First-principles data

Calculations on AlB2-type MoB2 with r²SCAN yield a net spin moment of 0.00 μ_B/atom. With r2SCAN with HSE06 band edges, we obtain for Ga(Ti) in monoclinic Ga4TiO8 [C2/m, monoclinic] (under the most favorable growth conditions for the defect) a formation energy (charge +1, Fermi level at VBM) of 1.39 eV, a formation energy (charge 0, Fermi level at VBM) of 1.64 eV and a formation energy (charge -1, Fermi level at VBM) of 2.86 eV. Calculations on Sc2WMo [P4mm] with GGA-PBEsol yield a stiffness matrix element C13 of 59.15 GPa, a stiffness matrix element C33 of 118.7 GPa, a stiffness matrix element C44 of 55.53 GPa, a directionally averaged bare plasma frequency of 3.749 eV, an intraband plasma energy for polarisation parallel to the basal plane of 4.147 eV and a Drude plasma frequency for light polarized along c of 2.790 eV. Calculations on a single molybdenum impurity atom in L12 ScAl3 with r²SCAN (remark: it replaces Sc) yield a heat of solution ΔH_sol at the solubility limit of 0.98 eV and a solute relaxation volume of -10.4 Å³ per solute atom. With DD-RSH-CAM, we obtain for O vacancy in Cu2WO4 [P-1] (site 2i at 0.49 0.45 0.66) (remark: further charges may be stable) a (2+/+) CTL above the VBM of 0.17 eV, a (2+/+) CTL below the CBM of 3.07 eV, a (+/0) CTL above the VBM of 1.82 eV and a (+/0) CTL below the CBM of 1.42 eV. Calculations on Ca3Sc2Si3O12 garnet with r²SCAN yield an electron–LO-phonon coupling constant α_e of 2.73, a polaronic binding energy of a conduction electron of 217 meV, a polaron effective mass m*_p (electron) of 1.6 m0, a Fröhlich electron-phonon coupling parameter for holes of 4.17, a polaron binding energy E_p (holes) of 339 meV and an average longitudinal optical (LO) phonon energy of 77 meV. With HSE06, we obtain for trigonal ScGe2BiTe5 [P3m1, trigonal] (-3% (0001) biaxial strain, out-of-plane dimension fixed) a calculated band gap E_g of 0.70 eV. With r²SCAN, we obtain for monoclinic BiBO3 [P21/c, monoclinic] (calculated at 600 K) a 50% thermal conductivity accumulation frequency at 100 nm grain size of 50 cm⁻¹ and a 90% thermal conductivity accumulation frequency at 100 nm grain size of 332 cm⁻¹. Calculations on tetragonal ZrFePd2 [I4/mmm, tetragonal] with r²SCAN yield a density of electronic states g(E) within roughly 0.2 eV on either side of the Fermi level of 0.583 states/eV per atom, an average band velocity magnitude at E_F of 4.347 10⁵ m/s, a spin polarization ratio near the Fermi energy of -46.09 %, a shear modulus (VRH average) of 62.30 GPa, a polycrystalline Young's modulus (Hill) of 165.5 GPa and a stiffness matrix element C11 of 199.3 GPa. With r²SCAN, we obtain for NbIrIn [P-62m] a density of electronic states at ε_F of 0.40 per eV per atom. With HSE06, we obtain for hexagonal Ti2CuAg3 [P-6m2, hexagonal] a density of electronic states g(E) within roughly 0.4 eV on either side of the Fermi level of 0.610 states/eV per atom, a shear modulus (VRH average) of 40.27 GPa, a polycrystalline Young's modulus (Hill) of 108.4 GPa, a highest phonon frequency at q = 0 for the cell used in the calculation of 229.9 cm⁻¹, an alloy formation enthalpy from the P6/mmm parent compounds TiCu2 and TiAg2 of 28.86 meV/atom and a polycrystalline Poisson's ratio ν (Hill average) of 0.346. With r2SCAN with HSE06 band edges, we obtain for Pt(Ba) in tetragonal BaSm2PtO5 [P4/mbm, tetragonal] a 0–0 transition energy for hole capture starting from charge state -2 of 2.14 eV, a reorganisation energy λ for hole capture by a centre of charge -2 of 0.46 eV, an avg. phonon energy (h⁺ capture at q = -2) of 42 meV, a Huang–Rhys factor (lower bound) for hole capture in the -2 charge state of 10.9, a classical barrier for nonradiative hole capture in charge state -2 of 1.53 eV and a peak emission energy E_em for hole capture at charge -2 (if radiative) of 1.68 eV. With r2SCAN+U, we obtain for SrCaMnGaO5 [C2] a ΔE_f of -2.67 eV per atom. Calculations on N(O) (site 2 of 3) in orthorhombic Sr2Cu3O5 [Cmmm, orthorhombic] (1 out of 20) with HSE06 (remark: doubtful: the cell isn't fully relaxed) yield a density of electronic states g(E) within roughly 0.4 eV on either side of the Fermi level of 0.196 states/eV per atom. Calculations on Fe2Ni3 [R-3m] with r²SCAN (remark: metallic, and in good metals electrons carry most of the heat) yield a bulk/shear modulus ratio of 2.62, a v_l of 5.84 km/s, a transverse elastic wave velocity v_t of 2.94 km/s, a Debye velocity of 3.30 km/s, a Debye temperature T_D of 440 K and a glass limit of κ_lat of 1.3 W/m·K. Calculations on PtTi2Se6 [C2/m] with r2SCAN+rVV10 yield a mean Bader basin volume V_Bader of Pt of 17.2 Å3, a mean Bader basin volume V_Bader of Ti of 9.5 Å3 and a mean Bader basin volume V_Bader of Se of 27.9 Å3.